DFT results

Pd7Al3 intermetallic (C2/m, #12), -2.4% biaxial strain in (010), no Poisson relaxation
functional: MEAM (force field)
elastic strain energy: 20.03 meV/atom
average in-plane stress (σ_xx + σ_yy)/2 (tensile > 0): -10.40 GPa

V6CoNi intermetallic (Pm-3, #200)
functional: r2SCAN meta-GGA
plasma frequency ω_p: 2.54 eV
root mean square (RMS) electron velocity on the Fermi surface: 1.74 ×10⁵ m/s
resistivity–mean free path product (ρλ): 15.3 ×10⁻¹⁶ Ω m²

MgPt4Ni2Pd2 intermetallic (Imm2, #44)
functional: r2SCAN+rVV10
net magnetic moment μ: 0.32 Bohr magnetons per atom

Cs3NaIn2Br6 (cesium sodium indium bromide) (C2/m, #12)
functional: r2SCAN+rVV10
5p orbital population per Cs atom (occupied states): 6.0
VBM-referenced center of mass of the occupied Cs 5p partial DOS: -7.90 eV
5s orbital population per In atom (occupied states): 1.9
VBM-referenced center of mass of the occupied In 5s partial DOS: -2.34 eV
5p orbital population per In atom (occupied states): 0.8
4p orbital population per Br atom (occupied states): 5.6

Ca2Pt2ZnIn3 intermetallic (Cm, #8)
functional: r2SCAN meta-GGA
average net Bader charge per Ca atom: 1.40 e
average net Bader charge per Pt atom: -1.56 e
average net Bader charge per Zn atom: 0.06 e
average net Bader charge per In atom: 0.09 e

CaPbCdO2Cl2 (Cm)
functional: r2SCAN meta-GGA
minimum cadmium–oxygen bond distance d_min: 2.09 Å
minimum lead–oxygen bond distance d_min: 2.25 Å
minimum calcium–oxygen bond distance d_min: 2.28 Å
minimum cadmium–chlorine bond distance d_min: 2.71 Å
minimum calcium–chlorine bond distance d_min: 2.98 Å

As3CuGe2 (100) (Imm2, #44), d_slab = 5.9 Å
functional: DFT-LDA
theoretical VBM–CBM gap: 0.00 eV

BrF4NO (I4cm, #108)
functional: r2SCAN+rVV10 shifted to the HSE06 gap
long-wavelength refractive index: 1.78
clamped-ion dielectric permittivity ε(∞): 3.15
refractive index at 589 nm: 1.84
optical birefringence (λ → ∞): 0.161
birefringence Δn at 589 nm: 0.161
Abbe coefficient: 14